r²SCAN+rVV10 run on ordered Mg0.8Zn0.2Se (Cmc21, orthorhombic) finished: conventional cell volume = 1010 Å³, number of atoms in the cell = 40
r2SCAN meta-GGA run on Ni11CuSn2Te2Se2 (P4mm) finished: unit-cell volume (Z = 1) = 265.5 Å³, volume per atom = 14.75 Å³